{"formula": "KBiTc2O6", "sg": "Pmn21", "xc": "r2SCAN+rVV10", "incompressibility [GPa]": 155}